K3AuBi2 in C2/c was studied in r2SCAN+rVV10, where its Bader partial charge averaged over K sites equals 0.75 e, its Bader partial charge averaged over Au sites equals -0.80 e and its Bader partial charge averaged over Bi sites equals -0.73 e.